{"compound": "rhombohedral Sb", "space_group": "R-3m", "system": "Au substituting for Sb, 1.85% Au", "method": "r2SCAN+SOC", "density of states N(E) averaged over approximately E_F ± 0.4 eV [states/eV per atom]": 0.235}
{"compound": "RuCo₂Ni₃Al₆", "space_group": "I4mm", "system": "neutral missing Al atom (V(Al)) (site 3 of 3), 24-atom cell", "method": "GGA-PBEsol", "density of states N(E) averaged over approximately E_F ± 0.4 eV [states/eV per atom]": 0.508, "cell spin magnetic moment [Bohr magnetons]": 0.000, "maximum local spin moment [Bohr magnetons]": 0.000}
{"compound": "Ta₂Nb₂MoP₅", "space_group": "P6̄m2", "system": "-2.25% uniaxial strain along [11-20], other dimensions held", "method": "BEEF-vdW", "density of states N(E) averaged over approximately E_F ± 0.4 eV [states/eV per atom]": 0.305}
{"compound": "AgSi2Sb2As", "space_group": "Cc", "method": "GGA-PBEsol", "density of states N(E) averaged over approximately E_F ± 0.4 eV [states/eV per atom]": 0.215}
{"compound": "Nb₂V₂Pt", "space_group": "Cm", "method": "TASK", "density of states N(E) averaged over approximately E_F ± 0.4 eV [states/eV per atom]": 1.025}
{"compound": "Ir₅Ni₂Si₂Ge₂", "space_group": "P3m1", "method": "revTPSS", "density of states N(E) averaged over approximately E_F ± 0.4 eV [states/eV per atom]": 0.714}
{"compound": "Co3PdNi2", "space_group": "P-6m2", "method": "r2SCAN+rVV10", "density of states N(E) averaged over approximately E_F ± 0.4 eV [states/eV per atom]": 0.965, "spin polarization ratio near the Fermi energy [%]": -69.90, "maximum local spin moment [Bohr magnetons]": 2.058}
{"compound": "Ti3TaC3", "space_group": "Cmcm", "system": "+1.6% biaxial strain in the (010) plane, other dimensions held", "method": "r2SCAN+SOC", "density of states N(E) averaged over approximately E_F ± 0.4 eV [states/eV per atom]": 0.365}
{"compound": "YRuP", "space_group": "P6̄2m", "system": "substitutional Co on the Ru site (Co(Ru)), 1 in 9", "method": "DFT-LDA", "density of states N(E) averaged over approximately E_F ± 0.4 eV [states/eV per atom]": 0.408}
{"compound": "HfNbPt₂Si₂", "space_group": "Pmn2₁", "method": "GAM", "density of states N(E) averaged over approximately E_F ± 0.4 eV [states/eV per atom]": 0.472}
{"compound": "RuIr₃", "space_group": "P6₃/mmc", "system": "substitutional Co on the Ru site (Co(Ru)), 1 in 6", "method": "MS0", "density of states N(E) averaged over approximately E_F ± 0.4 eV [states/eV per atom]": 1.050, "spin polarization ratio near the Fermi energy [%]": -2.72, "cell spin magnetic moment [Bohr magnetons]": 2.694, "maximum local spin moment [Bohr magnetons]": 2.108}
{"compound": "Sn₂SiC", "space_group": "P3m1", "method": "optPBE-vdW", "density of states N(E) averaged over approximately E_F ± 0.4 eV [states/eV per atom]": 0.195}